DFT results

* Cu2AlBSe4 [I-4]: PET-OMAD-S (machine-learned potential) V/N 18.9 Å^3/atom
* monoclinic C15H20BrNO3 [P21, monoclinic]: r2SCAN+rVV10 V/N 8.9 Å^3/atom